Calculated properties

According to r²SCAN, CdGaPS (R3m) has a conventional cell volume (hexagonal axes, 12 atoms) of 270.1 Å³.

According to PBE+D3(BJ), W2S3Se (P-3m1) has a conventional cell volume of 216.0 Å³ and a number of formula units Z of 2.